DFT results

With DFT-r2SCAN, we obtain for Na₂AcPuO₆ (sodium actinium plutonium oxide) in P2₁/c, #14 a conventional cell volume (Z = 2) of 297.8 Å³.